According to r²SCAN+rVV10, SrMg₂Sb₂(0001) (P3̄m1) on an YI₃(0001) (R3̄) substrate has an ideal work of separation of 0.208 J/m², a shortest interfacial contact distance of 3.30 angstrom and a potential step due to the interface dipole of 0.360 eV. At the DFT-r2SCAN level, the Hf₂Zr₄SiBr₁₂ (100) surface (P1̄) shows a r2SCAN E_ads(H₂, molecular) of -0.21 eV. According to HSE06 + SOC, BiTeS (C2/m) has an intrinsic thermopower along the third most conductive direction at 300 K of 14 μV K⁻¹, an intrinsic thermopower along the third most conductive direction at 600 K of 21 μV K⁻¹ and an intrinsic thermopower along the third most conductive direction at 900 K of 39 μV K⁻¹. According to DFT-r2SCAN, Cu3TcCl8 (C2) has a computed bandgap of 0.00 eV.